DFT results

formula, symmetry, theory, remark, min(E_non-FM) − EFM [meV per magnetic atom]
SmCr₂Si₂, I4/mmm, DFT (r2SCAN), 4f moments left out, -322